Simulation summary

With r²SCAN+rVV10, we obtain for the (11-20) surface of ordered CdTe0.75Se0.25 (space group No. 160) (outermost layer Cd4Te3Se, subsurface Cd4Te3Se, from the bulk band edges) a valence band maximum below the vacuum level of 5.5 eV. Calculations on the (001) surface of InLiSi2O6 (space group No. 15) (10.1 Å thick film) with r2SCAN yield a valence band maximum below the vacuum level of 6.2 eV. Calculations on the (10-1) surface of SbTeSe3 (space group P-1) with r²SCAN+rVV10 yield a valence band maximum below the vacuum level of 4.9 eV. With LDA, we obtain for the (001) surface of PbF3 (space group No. 225) (18.0 Å thick film) a valence band maximum below the vacuum level of 8.7 eV. With HSE06, we obtain for the (010) surface of GeSi5 (space group No. 11) (5.8 Å slab, dangling bonds saturated with H) a valence band maximum below the vacuum level of 5.2 eV. With r²SCAN+rVV10, we obtain for the (11-1) surface of C20H12Cd3N14S6 (space group P-1) (ending in S over S and HS, from the bulk band edges) a valence band maximum below the vacuum level of 6.4 eV. Calculations on the (311) surface of ZnCr2O4 (space group Fd-3m) (ending in half a plane of Cr over 3 O, from the bulk band edges) with HSE06 yield a valence band maximum below the vacuum level of 6.8 eV. With HSE06, we obtain for the (100) surface of CO2 (space group No. 136) (outermost layer O, subsurface C, from the bulk band edges) a valence band maximum below the vacuum level of 10.1 eV. Calculations on the (010) surface of MgHg2S3 (space group Cmc21) (ending in S over MgHg2S2, from the bulk band edges) with r²SCAN+rVV10 yield a valence band maximum below the vacuum level of 6.2 eV. With HSE06, we obtain for the (001) surface of MoBa2O5 (space group No. 1) (outermost layer O, subsurface MoO, from the bulk band edges) a valence band maximum below the vacuum level of 6.7 eV. With HSE06, we obtain for the (10-11) surface of Ru3TiBa4O12 (space group No. 166) (outermost layer Ti, subsurface Ba, from the bulk band edges) a valence band maximum below the vacuum level of 4.6 eV. With HSE06, we obtain for the (0001) surface of BaCo2P2O8 (space group No. 148) (outermost layer a half-occupied layer of Ba, subsurface O, from the bulk band edges) a valence band maximum below the vacuum level of 4.8 eV. Calculations on the (101) surface of ZnSrSbF (space group No. 129) (outermost layer Sr, subsurface ZnF, from the bulk band edges) with r2SCAN yield a valence band maximum below the vacuum level of 2.7 eV. With r²SCAN+rVV10, we obtain for the (40-1) surface of Sn2TeSe6 (space group No. 12) (outermost layer Se, subsurface Sn, from the bulk band edges) a valence band maximum below the vacuum level of 5.6 eV. Calculations on the (110) surface of yttrium gallium garnet (Ga5Y3O12) (outermost layer a half-occupied layer of Ga, subsurface O, from the bulk band edges) with r2SCAN yield a valence band maximum below the vacuum level of 7.2 eV. With WC, we obtain for a neutral Y vacancy in a sheet of YInI6 (32-atom cell) a valence band maximum below the vacuum level of 6.0 eV. With r²SCAN+rVV10, we obtain for the (001) surface of PbS3 (space group P21/m) (ending in Pb over S, from the bulk band edges) a valence band maximum below the vacuum level of 4.4 eV. Calculations on the neutral S vacancy (V_S) (site 2 of 4) in a sheet of PtHf3S8 (36-site supercell) with HISS yield a valence band maximum below the vacuum level of 6.7 eV. With HSEsol, we obtain for the (110) surface of BiAgSrBa (space group No. 216) (8.6 Å thick film) a valence band maximum below the vacuum level of 3.0 eV. With HSE06, we obtain for the (101) surface of MgCs2Cl4 (space group No. 62) (outermost layer 2 Cl, subsurface Cs and Cl, from the bulk band edges) a valence band maximum below the vacuum level of 7.7 eV. Calculations on the (111) surface of YBa4SbO8 (space group No. 65) (outermost layer O, subsurface 2 Ba, from the bulk band edges) with HSE06 yield a valence band maximum below the vacuum level of 4.5 eV. With r²SCAN+U, we obtain for the (100) surface of V2Ni2SrO8 (space group No. 110) (outermost layer V, subsurface O, from the bulk band edges) a valence band maximum below the vacuum level of 7.1 eV. Calculations on the (010) surface of InDy3S6 (space group No. 58) (outermost layer a half-occupied layer of In, subsurface S, from the bulk band edges) with r2SCAN (remark: 4f levels left out) yield a valence band maximum below the vacuum level of 6.4 eV. With r2SCAN, we obtain for the (010) surface of Ta2Ba2O7 (space group No. 63) (outermost layer 2 O, subsurface Ba, from the bulk band edges) a valence band maximum below the vacuum level of 7.3 eV.